Simulation summary

Ba5S4Se (C2/m, #12) by PET-OMat-S (machine-learned potential) -> volume of the conventional unit cell 687.5 Å³, number of formula units Z 2, volume per atom 34.37 Å³
ordered Rb0.5Na0.5Bi (P4/mmm, #123) by r2SCAN+rVV10 -> unit cell volume (4 atoms) 126.0 Å³